{"formula": "HgMnO2", "sg": "P6_3/mmc", "xc": "PBE+U", "volume of the unit cell [Å³]": 232.6, "number of atoms in the cell": 16}
{"formula": "STe", "sg": "P1", "xc": "TM", "volume of the unit cell [Å³]": 167.6, "number of atoms in the cell": 6}
{"formula": "Be3HgSe4", "sg": "P-43m", "xc": "PBE0", "volume of the unit cell [Å³]": 158.8, "number of formula units Z": 1, "volume per atom [Å³]": 19.85}
{"formula": "IrLiO2", "sg": "R-3m", "xc": "BEEF-vdW", "volume of the unit cell (hexagonal axes, 12 atoms) [Å³]": 122.1, "volume per atom [Å³]": 10.18}
{"formula": "AlLi2", "sg": "C2/m", "xc": "PET-OMAD-S (machine-learned potential)", "volume of the unit cell [Å³]": 200.9, "number of formula units Z": 4}
{"formula": "half-Heusler GeNiTi", "xc": "DFT (PBEsol)", "volume of the unit cell (12 atoms) [Å³]": 174.8}
{"formula": "PdSe2", "sg": "Pa-3", "xc": "DFT (r2SCAN)", "volume of the unit cell (Z = 4) [Å³]": 242.6}
{"formula": "SiTe3", "sg": "I4/mcm", "xc": "r2SCAN+rVV10", "volume of the unit cell [Å³]": 565.4, "number of atoms in the cell": 16}
{"formula": "BeNiSi", "sg": "Pnma", "xc": "DFT (r2SCAN)", "volume of the unit cell (12 atoms) [Å³]": 150.6}
{"formula": "Hf12Re5Os4Ag5", "sg": "P4/m", "xc": "DFT (r2SCAN)", "volume of the unit cell [Å³]": 463.1, "number of formula units Z": 1}
{"formula": "FeCu3", "sg": "I4/mmm", "xc": "HSE03", "volume of the unit cell [Å³]": 100.1, "number of atoms in the cell": 8}
{"formula": "fergusonite NbO4Y", "xc": "hybrid DFT (HSE06)", "volume of the unit cell [Å³]": 292.8, "number of formula units Z": 4, "volume per atom [Å³]": 12.20}
{"formula": "V2Te3", "sg": "R-3", "xc": "DFT (PBE)", "volume of the unit cell (hexagonal axes) [Å³]": 752.0, "number of atoms in the cell": 30}
{"formula": "WZ InP", "xc": "GFN1-xTB (tight binding)", "volume of the unit cell (4 atoms) [Å³]": 106.8}
{"formula": "Ag2CaMg2", "sg": "I4/mmm", "xc": "N12", "volume of the unit cell (Z = 2) [Å³]": 230.3, "volume per atom [Å³]": 23.03}
{"formula": "Cl3Sc2", "sg": "C2/m", "xc": "DFT (r2SCAN)", "volume of the unit cell (Z = 4) [Å³]": 466.4}